BeSiO3 (R-3c) / DFT (r2SCAN) / unit cell volume (hexagonal axes, 30 atoms) 218.4 Å³
ScTe (P4/nmm) / DFT (r2SCAN) / unit cell volume (4 atoms) 102.7 Å³
AlSb (F-43m) / LAK / conventional cell volume 246.1 Å³ / number of formula units Z 4
Pb4S2SeTe (Pm) / DFT (LDA) / cell volume V 220.9 Å³ / number of formula units Z 1 / volume per atom 27.62 Å³
ordered GeS0.25Se0.5Te0.25 (R3m) / SOGGA11 (remark: doubtful: it relaxed to a cell whose proportions differ from the given one's by over 8%) / cell volume (hexagonal axes, 24 atoms) 506.9 Å³ / volume per atom 21.12 Å³
fcc Fe (Fm-3m) / DFT-PBEsol / conventional cell volume 39.59 Å³ / number of atoms in the cell 4 / volume per atom 9.898 Å³
ordered Al0.8Ga0.2P0.8As0.2 (Imm2) / PET-MAD-S 1.6 (machine-learned potential) / unit cell volume (20 atoms) 418.5 Å³ / volume per atom 20.93 Å³
Sc2BeP2S (P-6m2) / DFT (r2SCAN) / unit cell volume (6 atoms) 127.9 Å³